PET-OMat-S+D3(BJ) (machine-learned potential) predicts that AlGa2NP2 in #8 has a Debye temperature ΘD from the average sound velocity of 499.8 K.
GGA-PBEsol gives antifluorite dilithium sulfide in #225 a unit-cell edge length a of 5.655 angstrom, a crystal density of 1.687 g cm⁻³, a mean NN distance of 2.449 angstrom, a min. S–1NN distance of 2.449 angstrom and a first-shell S bond distance (max.) of 2.449 angstrom. When it is measured, a = 5.708 Å (antifluorite) and the density is 1.66 g/cm³ (given as specific gravity).
r2SCANh gives CrMoO3 in R-3 a calculated lowest direct bandgap of 2.08 eV and a crystal density of 6.27 g cm⁻³.
HSE predicts that NaGe2N3 in Cmc21 has a calculated lowest direct bandgap of 4.19 eV.
r²SCAN predicts that Al4Pt5Si2Y3 in #71 has an enthalpy of formation of -1.12 eV per atom.
HSE gives GeO6Si2 in #21 a calculated VBM–CBM gap of 6.65 eV.
r²SCAN predicts that P substituting for O (next to 3 Sn) in O8Sn3Zn2 in #186 (substituted fraction x = 1/16) has a unit-cell edge length a of 6.305 angstrom, a lattice parameter c of 9.453 angstrom, a ⟨d⟩ from the doped site to its 3 NNs of 2.508 angstrom and a relative change in volume per atom of 2.871 %.
GGA-PBE predicts that LuPd2Sn in #225 has a shear modulus G of 28 GPa and a Young's modulus of elasticity of 79 GPa.
PBE+D3 gives an isolated sheet of CdCl2-type cadmium dibromide (3-layer stack) a cleavage energy Ecl of 0.20 J/m^2.
GW (G₀W₀@PBE) predicts that GaInO3 in #155 has a calculated direct gap Eg,dir of 2.782 eV. In experiments on GaInO3 (β-Ga2O3 type, C2/m), the band gap is 3.3 eV (approximate).
GGA-PBEsol gives rock-salt sodium fluoride (-1% uniaxial deformation along [110]) a harmonic average of the effective mass of holes over crystal directions of 2.333 m₀, an E_strain of 0.158 meV per atom and a uniaxial stress (tension positive) of -0.772 GPa.
r²SCAN gives dimagnesium cobalt pentahydride in #107 (without spin polarization) an enthalpy of formation of -0.29 eV per atom. Experimentally, Mg2CoH5 (P4/nmm) has a formation enthalpy of -215 kJ/mol.